r2SCAN+rVV10 with HSE06 band edges predicts that Ti(0001) on LiTaO3(10−10) has an electron barrier of 0.72 eV.
r2SCAN meta-GGA predicts that Ca3Fe3N5 (space group P-1) has an elastic constant (C45) of 2.1 GPa, an elastic constant (C46) of -16.7 GPa and an elastic constant (C56) of -4.2 GPa.
r2SCAN+U gives RbNiCr2O8 (space group P-3) an energy above hull of 72 meV/atom and a density of 3.57 g/cm³.
r2SCAN meta-GGA gives Hf2TaVGe2 (space group No. 71) an elastic constant (C11) of 206 GPa, an elastic constant (C12) of 166 GPa, an elastic constant (C13) of 95.9 GPa, an elastic constant (C22) of 245 GPa, an elastic constant (C23) of 104 GPa and an elastic constant (C33) of 328 GPa.
r2SCAN+rVV10 predicts that the (110) Zn3BeTe4 surface (space group No. 215) (ZnBeTe2-terminated, with Te beneath, from the bulk band edges) has a surface electron affinity of 3.2 eV.
r2SCAN with HSE06 band edges predicts that Mo vacancy in Al2MoO6 (space group P42/mnm) (in the growth that favours it most) has a formation energy with Fermi level at valence band top (charge -6) of 23.01 eV.
r2SCAN meta-GGA gives Ba4Ni3C5 (space group No. 12) an elastic constant (C46) of -1.9 GPa.
PBE0 gives RbNaAu2SeS (space group No. 38) a highest zone-centre vibration of the computed cell of 337.9 cm⁻¹.
r2SCAN+U predicts that La3CoO6 (space group No. 36) has a highest phonon frequency of 643 cm-1, a highest longitudinal phonon frequency at gamma of 643 cm-1, a mean phonon frequency of 280 cm-1, a Debye temperature of the mean phonon frequency of 537 K, a widest phonon gap of 17 cm-1 and a zero point energy of 52.1 meV/atom.
HSE06 hybrid DFT predicts that C14H11KO4 (space group No. 15) has a theoretical least direct gap of 4.70 eV and a theoretical band gap with spin-orbit coupling of 4.46 eV.
r2SCAN + spin-orbit coupling predicts that conduction-band electrons in USb2O6 (space group No. 12) (remark: The undoped crystal's own electrons and holes change the coefficient by 10 μV/K or more up to 10¹⁹ per cm³ at 900 K, and the second set's often at heavier doping and lower temperature too. Those values, of which some even have their sign reversed, hang on the gap, and on giving electrons and holes the same relaxation time. r2SCAN usually makes a gap too narrow. HSE06 gives these bands a gap of 2.43 eV; The electrons are so heavy that they may hop rather than move in bands, which the calculation assumes) has a highest power factor over relaxation time (300 K) of 3.7 ×10¹⁰ W/(m K² s), a highest power factor over relaxation time (600 K) of 2.5 ×10¹⁰ W/(m K² s) and a highest power factor over relaxation time (900 K) of 2.0 ×10¹⁰ W/(m K² s).
r2SCAN+rVV10 predicts that glassy Si–Ca–O–N (35.3 at.% Si, 5.7 at.% Ca, 24.2 at.% O and 34.8 at.% N) (remark: a learned potential made the glass) has an electronic dielectric constant of 3.33 and a static dielectric constant of 8.37.